PBEsol gives ZnLaHg₄ [Pmma] a cell volume per atom of 22.8 Å³/atom.
r2SCAN predicts that Al₆GaMg [Amm2] has a spectral position of the reflectivity minimum of 740 nm and a dip reflectance of 82 %.